According to PBEsol, Ru_Ta in LiBa3Ta2O9 (space group P-3m1, No. 164) (substituted fraction x = 1/6) has a substitution energy of 5.14 eV.
According to vdW-DF2, Si_Sn in SnGeS2Se2 (space group P2_1/m, No. 11) (substituted fraction x = 1/4) (remark: doubtful: it includes the strain energy of another functional's geometry) has a substitution energy of 0.16 eV.
According to PBEsol, F_O (site 2 of 4) in JBW-type SiO2 (substituted fraction x = 1/24) (remark: doubtful: the cell's symmetry or starting geometry may have kept it from a lower structure) has a substitution energy of 3.35 eV.
At the HSE06 level, Rb substituting for Fr in FrNa2Cu3P2 (space group R-3m) (1 in 4) (remark: doubtful: it includes the strain energy of another functional's geometry) shows a substitution energy of -0.09 eV.
At the BLYP level, Ir_W in hexagonal WSi2 (substituted fraction x = 1/9) (remark: doubtful: it includes the strain energy of another functional's geometry) shows a substitution energy of 1.01 eV.
At the r2SCAN+SOC level, Sr_Sc (next to 2 As, 3 P and 1 Sb) in Sc6P3As2Sb (space group P-1, No. 2) (substituted fraction x = 1/18) (remark: doubtful: it includes the strain energy of another functional's geometry) shows a substitution energy of 1.64 eV.
At the r2SCAN level, Pd_Ni in Ti3Ni4Ge2Si2 (space group C2/m, No. 12) (substituted fraction x = 1/12) shows a substitution energy of 0.34 eV.
According to r2SCAN, Cl_Br (site 2 of 2) in KTl2Br3 (space group C2/m, No. 12) (substituted fraction x = 1/15) has a substitution energy of -0.24 eV.
According to AM05, Cu_Ti in A15 Ti3Au (substituted fraction x = 1/24) (remark: doubtful: it includes the strain energy of another functional's geometry) has a substitution energy of 1.02 eV.
According to OFR2, In_Mg in MgZrPtPd (space group F-43m, No. 216) (substituted fraction x = 1/8) (remark: doubtful: it includes the strain energy of another functional's geometry) has a substitution energy of 0.13 eV.
According to rVV10, Zr substituting for Ti in TiSn2S2Se4 (space group P-3m1) (1 in 4) has a substitution energy of -0.86 eV.
At the HSE06 level, Cd_Pd in La2Ir3PdAl4 (space group P-4m2, No. 115) (substituted fraction x = 1/4) shows a substitution energy of 2.44 eV.
At the GAM level, Bi_In (site 2 of 2) in super-Cmcm InSb (substituted fraction x = 1/12) (remark: doubtful: it includes the strain energy of another functional's geometry) shows a substitution energy of -0.01 eV.
According to rVV10, Cl_Se (site 4 of 6) in HfZr3Se6Te2 (space group Cm, No. 8) (substituted fraction x = 1/24) has a substitution energy of -0.66 eV.
According to SevenNet-l3i5 (machine-learned potential), S_Bi in MgAgBi (space group P4/nmm, No. 129) (substituted fraction x = 1/8) has a substitution energy of -1.51 eV.
According to LDA, Y_La in LaCo2BP (space group I4mm, No. 107) (substituted fraction x = 1/5) (remark: doubtful: it includes the strain energy of another functional's geometry) has a substitution energy of -0.14 eV.
At the r2SCAN level, Br_Cu in CuBC4N4 (space group P-43m, No. 215) (substituted fraction x = 1/4) shows a substitution energy of 3.16 eV.
According to r2SCAN, Mn_Cu in CsCu3O2 (space group P-3m1, No. 164) (substituted fraction x = 1/18) has a substitution energy of -0.30 eV.
According to MS0, Pb_In (site 2 of 3) in In5GaSb6 (space group P1, No. 1) (substituted fraction x = 1/15) (remark: doubtful: it includes the strain energy of another functional's geometry) has a substitution energy of 0.81 eV.
At the SG4 level, Y substituting for Ti (10-fold site) in Ti2PtNiSi2 (space group R3m) (1 in 8) (remark: doubtful: it includes the strain energy of another functional's geometry) shows a substitution energy of 0.87 eV.
At the vdW-DF-C09 level, Y_Ba (site 2 of 2) in 6H-BaFeO3 (space group P6_3/mmc, No. 194) (substituted fraction x = 1/6) (remark: doubtful: it includes the strain energy of another functional's geometry) shows a substitution energy of -0.68 eV.
At the LDA level, Cu_Os in NpOs2Si2 (space group I4/mmm, No. 139) (substituted fraction x = 1/10) (remark: doubtful: it includes the strain energy of another functional's geometry) shows a substitution energy of 0.55 eV.
According to SCAN+rVV10, Ge substituting for C (next to 1 Si, 2 Ti and 1 W) in WTi2SiC4 (space group Pm) (1 in 16) (remark: doubtful: it includes the strain energy of another functional's geometry) has a substitution energy of 2.14 eV.
According to MACE-MPA-0 (machine-learned potential), Cu_Pd (site 3 of 4) in Cr2MnPd9 (space group P4/mmm, No. 123) (substituted fraction x = 1/36) has a substitution energy of 0.08 eV.